Simulation summary

SrCoP₂O₇ [P2₁/c, No. 14], temp. 300 K by r²SCAN+U -> frequency below which heat is carried in 100 nm grains (50%) 62 cm-1, frequency below which heat is carried in 100 nm grains (90%) 161 cm-1